Calculated properties

DFT (PBE) predicts that face-centered cubic Pm has a cell volume of 136.5 Å³ and a number of atoms in the cell of 4.
r2SCAN meta-GGA gives MgAg2TiSe4 (space group I-4, no. 82) a cell volume V of 417.1 Å³ and a number of formula units Z of 2.
r2SCAN meta-GGA gives scheelite-type lithium scandium tetrafluoride a volume of the conventional unit cell (24 atoms) of 248.2 Å³.
SCAN predicts that rock-salt zirconium carbide (space group Fm-3m, no. 225) has a volume of the unit cell of 104.2 Å³ and a number of formula units Z of 4.
r²SCAN+rVV10 gives LaPdBi2 (space group P4/nmm) a cell volume of 216.7 Å³, a number of atoms in the cell of 8 and a volume per atom of 27.09 Å³.
r²SCAN+rVV10 predicts that C10H24Br6Ga2P2 (space group P-1, no. 2) has a unit-cell volume of 561.9 Å³ and a number of atoms in the cell of 44.
r2SCAN meta-GGA predicts that Sc2TiNiCu2Al3 (space group Amm2, no. 38) has a unit-cell volume of 280.1 Å³, a number of atoms in the cell of 18 and a volume per atom of 15.56 Å³.
PET-OMAD-S (machine-learned potential) predicts that TiAl5 (space group Cmmm, no. 65) has a conventional cell volume (12 atoms) of 188.6 Å³.
PBE+U gives Sr2HfVO6 (space group P-1, no. 2) a unit cell volume of 129.4 Å³ and a number of formula units Z of 1.
DFT (PBE) predicts that hafnium silicate (HfSiO4) (space group C2, no. 5) has a cell volume V of 488.0 Å³, a number of formula units Z of 4 and a volume per atom of 20.33 Å³.
r²SCAN+D3(BJ) predicts that Bi4SSe3Te2 (space group R3m) has a cell volume V (hexagonal axes) of 909.3 Å³ and a number of formula units Z of 3.
DFT (PBEsol) predicts that SrAuPtSi2 (space group I-4m2, no. 119) has a volume of the conventional unit cell (Z = 2) of 187.2 Å³.